HSE06 with spin-orbit coupling predicts that titanium niobium oxide (TiNb2O6) [#136] has a HSE06 direct–fundamental gap difference including SOC of 0.00 eV and a HSE06 band gap reduction due to spin-orbit coupling of 0.02 eV.
HSE06 with spin-orbit coupling gives stannite Cu2HgSiTe4 [I-42m] a HSE06 direct–fundamental gap difference including SOC of 0.03 eV and a HSE06 band gap reduction due to spin-orbit coupling of 0.23 eV.
HSE06 with spin-orbit coupling predicts that ordered AlSb0.5As0.5 [#122] has a HSE06 direct–fundamental gap difference including SOC of 0.00 eV, a HSE06 band gap reduction due to spin-orbit coupling of 0.15 eV and a band gap calculated using HSE06 without spin–orbit coupling of 1.82 eV.